{"formula": "Cd4BeO5", "sg": "Pca21", "xc": "PET-MAD, harmonic, on a structure that the potential relaxed and DFT didn't", "lowest optical phonon at Γ (negative if imaginary) by a learned potential [cm⁻¹]": 21, "highest phonon at Γ without the LO shift by a learned potential [cm⁻¹]": 929, "lowest phonon among the waves that double the cell (negative if imaginary) by a learned potential [cm⁻¹]": 11, "most imaginary phonon (negative, or 0 if there is none) by a learned potential [cm⁻¹]": 0, "top of the phonon spectrum by a learned potential [cm⁻¹]": 973, "mean phonon frequency by a learned potential [cm⁻¹]": 306}